Calculated properties

Compound; Symmetry; Theory; Result
Ba2ZrTiO6; P4/mmm; rigid-ion Morse (force field); "volume of the conventional unit cell 137.7 Å³; number of formula units Z 1"
Sc2Au; I4/mmm, No. 139; TPSS; volume of the conventional unit cell (6 atoms) 127.9 Å³
CV2; P-3m1, No. 164; PBEsol; "volume of the conventional unit cell 31.77 Å³; number of atoms in the cell 3; volume per atom 10.59 Å³"
marcasite FeTe2; Pnnm; LDA; volume of the conventional unit cell (6 atoms) 122.9 Å³
RuGa2Sn; P4_2/mnm, No. 136; r²SCAN; volume of the conventional unit cell (Z = 4) 300.8 Å³
Co3ZnSi5; P3m1, No. 156; PBE; "volume of the conventional unit cell 119.1 Å³; number of atoms in the cell 9"
RbAl3Te5; Cm; r²SCAN+rVV10; "volume of the conventional unit cell 616.9 Å³; number of atoms in the cell 18"
Sc8Te; I4/mmm, No. 139; r²SCAN+rVV10; "volume of the conventional unit cell 428.2 Å³; number of atoms in the cell 18; volume per atom 23.79 Å³"